Calculated properties

Compound & Space group & Method & Formation energy from the elements [eV atom⁻¹] \\
\hline
monoclinic Ce3EuErN5 & C2/m & r2SCAN & -1.69 \\
orthorhombic CoNiGe & Pmc2_1 & PET-OMat-S (machine-learned potential) & -0.23 \\
cubic Nb6CuGa & Pm-3 & r2SCAN & -0.07 \\
cubic KSrBiHfO6 & F-43m & r2SCAN & -2.45 \\
monoclinic ordered BeSiP0.5Sb1.5 & C2 & PBEsol & 0.00 \\
tetragonal Mg4HfPt5 & P4/mmm & r2SCAN & -0.93 \\
monoclinic Y3Hf4N8 & C2/m & r2SCAN & -1.94 \\
tetragonal SrMgZrPt2 & I-4m2 & MACE-MPA-0 (machine-learned potential) & -0.81 \\
tetragonal Cs2CuBr5 & I4mm & r2SCAN+rVV10 & -1.19 \\
orthorhombic Rh5Pt6Zn & Immm & r2SCAN & -0.12 \\
rhombohedral AgCu3Al4O8 & R-3m & r2SCAN & -2.25 \\
tetragonal CaCoC & P4_2/mmc & r2SCAN & 0.13 \\